DFT results

CuPt-ordered GaAs0.5P0.5 (space group R3m), electrons by HSE06 with spin–orbit coupling → largest ratio of power factor to scattering time at 300 K with a thermopower of at least 100 μV/K in magnitude 21 ×10¹⁰ W/(m K² s), largest ratio of power factor to scattering time at 600 K with a thermopower of at least 100 μV/K in magnitude 78 ×10¹⁰ W/(m K² s)
RhGa on an AlGaSb2(001) substrate by r2SCAN → areal energy density of the interface 0.59 J/m2